Tl2SrSnSe3 (space group R3m)
functional: r2SCAN+rVV10
total spin moment: 0.00 μB per formula unit

tetragonal AlNi5Fe2 (space group P4/mmm)
functional: DFT-r2SCAN
total spin moment: 8.19 μB per formula unit